{"compound": "LaPd₃Be₂", "space_group": "P6/mmm, No. 191", "method": "PBEsol", "cell volume V [Å³]": 91.32, "number of formula units Z": 1}
{"compound": "KSr5Ni8Zn4Ge7As5", "space_group": "P4mm", "method": "r2SCAN", "cell volume V [Å³]": 584.4, "number of formula units Z": 1}
{"compound": "BiSbSe2Te", "space_group": "P2/m", "method": "SevenNet-0+D3(BJ) (machine-learned potential)", "cell volume V (10 atoms) [Å³]": 288.9}
{"compound": "Ti2NiAl3", "space_group": "Cmcm", "method": "r2SCAN", "cell volume V (24 atoms) [Å³]": 354.2}
{"compound": "Ba₃Cr₂MnRu₃H₁₈", "space_group": "Cc, No. 9", "method": "r2SCAN", "cell volume V (Z = 4) [Å³]": 1237}
{"compound": "Mg2AlNbO6", "space_group": "Fm-3m", "method": "SevenNet-l3i5 (machine-learned potential)", "cell volume V [Å³]": 447.6, "number of atoms in the cell": 40}
{"compound": "TiCuB", "space_group": "Cmcm, No. 63", "method": "LDA", "cell volume V (Z = 4) [Å³]": 124.1, "volume per atom [Å³]": 10.34}
{"compound": "IrRh2Pt12", "space_group": "I4/m", "method": "vdW-DF2", "cell volume V (Z = 2) [Å³]": 509.6}
{"compound": "In₈As₃Sb₅", "space_group": "C222, No. 21", "method": "r2SCAN", "cell volume V [Å³]": 826.0, "number of atoms in the cell": 32}
{"compound": "Tl₃CuTe₂", "space_group": "Pmn2₁, No. 31", "method": "r2SCAN+rVV10", "cell volume V (Z = 2) [Å³]": 368.4}
{"compound": "TaNbNi₂Al₄", "space_group": "Cm, No. 8", "method": "RPBE", "cell volume V (16 atoms) [Å³]": 241.0, "volume per atom [Å³]": 15.06}
{"compound": "Y₂InGa₃N₆", "space_group": "P31m, No. 157", "method": "PBEsol", "cell volume V [Å³]": 169.7, "number of atoms in the cell": 12, "volume per atom [Å³]": 14.14}